With r²SCAN+rVV10 and r²SCAN, we obtain for Br<sub>10</sub>PdY<sub>6</sub> [P-1, no. 2] a wavenumber of the most intense infrared band of 151 cm-1, an intensity of the strongest infrared line of 414 km/mol, a total IR intensity of 2831 km/mol and a highest polar longitudinal optical phonon frequency of 234 cm-1.
With r²SCAN+U and HSE06, we obtain for MgNiO<sub>2</sub> [I4<sub>1</sub>/amd, no. 141] a wavenumber of the most intense infrared band of 408 cm-1, an intensity of the strongest infrared line of 1518 km/mol, a total IR intensity of 2286 km/mol and a highest polar longitudinal optical phonon frequency of 666 cm-1.
Calculations on Ca2MgS3 [Immm] with DFT (r2SCAN) yield a wavenumber of the most intense infrared band of 216 cm-1, an intensity of the strongest infrared line of 605 km/mol, a total IR intensity of 2969 km/mol and a highest polar longitudinal optical phonon frequency of 375 cm-1.
With DFT (r2SCAN), we obtain for BaCaAl$_4$O$_8$ [Imm2] a wavenumber of the most intense infrared band of 793 cm-1, an intensity of the strongest infrared line of 1043 km/mol, a total IR intensity of 8674 km/mol and a highest polar longitudinal optical phonon frequency of 953 cm-1.